When Ca3Mg9Rh2 in Immm is calculated with r²SCAN, the average volume per atom is 23.6 Å³/atom.